formula & space group & functional & remark & magnetic moment [μB/formula unit] \\
\hline
tellurium disulfide (TeS$_{2}$) & R-3m & optB86b-vdW & - & 0.00 \\
tetragonal BaSrRh2Sn2 & P4mm, #99 & r2SCAN & - & 0.35 \\
NbVO5 & Cm & r2SCAN & - & 0.00 \\
vanadium(III) fluoride (VF$_{3}$) & I4$_{1}$32 & r²SCAN+U & - & 2.0 \\
Ca$_{3}$Pb$_{3}$Bi$_{6}$Te$_{16}$ & C2/m & r²SCAN+rVV10 & - & 0.00 \\
Li$_{2}$CrSi$_{4}$O$_{10}$ & P-1 & r²SCAN+U+rVV10 & - & 0.00 \\
Y4Cd3In & R-3m & r²SCAN+rVV10 & - & 0.00 \\
Rb$_{3}$NaMg$_{6}$Sn$_{2}$O$_{12}$ & C2/m & r2SCAN & - & 0.00 \\
HgW$_{3}$O$_{9}$ & P6$_{3}$cm & HSE06 & - & 0.00 \\
Ta$_{2}$Sn & I4/mmm & vdW-DF3-opt2 & - & 0.00 \\
kesterite Ag$_{2}$ZnSiS$_{4}$ & - & r2SCAN & - & 0.00 \\
Co$_{2}$RhBr$_{8}$ & C2/m & r²SCAN+U+rVV10 & - & 0.00 \\
Ti4CoAu & P4/mmm & OFR2 & - & 0.49 \\
Cs$_{2}$Ba(CO$_{3}$)$_{2}$ & R-3m & r²SCAN+rVV10 & - & 0.00 \\
Y4AgS2 & I4/mmm & r2SCAN & - & 0.00 \\
Zr$_{7}$N$_{8}$ & P-1 & OFR2 & - & 0.00 \\
Sr4In2N & I41/amd & r²SCAN+rVV10 & - & 0.00 \\
Sc$_{4}$C$_{5}$ & Pbam & r2SCAN & - & 0.00 \\
Fe$_{7}$TiO$_{12}$ & R-3m & r²SCAN+U & the magnetic order is undecided & 10.0 \\
TiIrPtFe & Pmmm & optB88-vdW & another spin order may be lower & 2.17 \\
Nd$_{3}$GaTe$_{2}$ & Immm & HSE06 & 4f moments left out & 0.00 \\
MoSi$_{2}$O$_{5}$(AsO$_{4}$) & Ccc2 & r²SCAN+U & the magnetic order is undecided & 0.00 \\
SrOs2O6 & P-31m & HSE06 & - & 0.00 \\
Ti$_{6}$Co$_{5}$Ir & Immm & HSE06 & - & 5.38 \\